DFT results

the Nb-Co-Ru-Pt compound Nb₅CoRu₅Pt (Imm2) was studied in r2SCAN, where its unit cell dimension a equals 4.306 Å, its b equals 12.83 Å, its lattice constant c equals 6.628 Å, its crystallographic density Dx equals 11.10 g/cm³ and its nearest-neighbor distance averaged over all atoms equals 2.603 Å.
Within r2SCAN, ZrRb₂Cl₂Br₄ (C2/m) (-2% [010] uniaxial strain) is found to have a unit cell dimension a of 12.65 Å, a b of 7.391 Å, a lattice constant c of 6.276 Å, a crystallographic density Dx of 3.715 g/cm³, a nearest-neighbor distance averaged over all atoms of 2.755 Å and a minimum first-shell coordination distance d_min of Br of 2.638 Å.
Within r2SCAN, Mn substituting for Ni (next to 6 Fe and 6 Ni) in Fe-Ni compound Fe₂Ni₇ (P3̄1m) (site fraction 1/21) is found to have a unit cell dimension a of 4.324 Å, a lattice constant c of 6.078 Å, a doped-site bond distance d_avg, averaged over the 12 nearest neighbours of 2.523 Å and a relative change in mean atomic volume of 1.167 %.
HfBa₂OS₃ (Immm) (ε_biax = +0.5% in the (001) plane) was studied in HSE06, where its unit cell dimension a equals 4.135 Å, its b equals 5.050 Å, its lattice constant c equals 16.19 Å, its crystallographic density Dx equals 5.555 g/cm³, its nearest-neighbor distance averaged over all atoms equals 2.586 Å and its minimum first-shell coordination distance d_min of O equals 2.068 Å.